Simulation summary

| Crystal | Space group | Case | experiment | Method | Remark | Result |
|---|---|---|---|---|---|---|
| tetragonal Sr₃CaSe₄ | #123 | - | - | r2SCAN+rVV10 | - | electron effective mass m* 0.40 m0 |
| monoclinic Ca₃MgSi₂O₈ | #15 | - | Ca3MgSi2O8 (merwinite, P21/c): refractive index = 1.711 (at 589 nm) | r2SCAN shifted to the HSE06 gap | - | principal refractive index at 589 nm (16° from a) 1.72; n (E ∥ b, λ = 589 nm) 1.72; principal refractive index at 589 nm (axis inclined 18° to c) 1.74 |
| orthorhombic Sc₂FeCo₂ | #71 | - | - | r2SCAN + SOC | - | m_L(Sc) with spins along the c direction -0.003 Bohr magnetons; m_L(Co) with spins along the c direction 0.054 Bohr magnetons; Sc orbital moment for magnetization along the b axis -0.002 Bohr magnetons; Co orbital moment for magnetization along the b axis 0.050 Bohr magnetons |
| Ir4GeSi | P4/mmm | - | - | r2SCAN | without LO-TO splitting | ω_max(Γ) 377 cm^-1 |
| monoclinic HfTaS₂Se₂ | #10 | nanosheet, 2 layers | - | r2SCAN+D3(BJ) | doubtful | E_vac − E_F 5.05 eV |
| tetragonal CuInSn | #131 | (101) face, 10.9 Å film | - | r2SCAN | - | E_vac − E_F 4.28 eV |
| LiGaSi2O6 | C2/c | Si on Ga's site | - | r2SCAN with HSE06 band edges | further charges may be stable; The perfect crystal gains by a distortion that a defect or a carrier set off in another calculation, so it is probably unstable at 0 K, and these numbers are for the undistorted form | number of unpaired electrons (q = +1) 0.00; number of unpaired electrons (q = 0) 1 |
| monoclinic Eu₃Ga₂P₄ | #15 | - | - | HSE06 | - | computed band gap E_g 0.81 eV |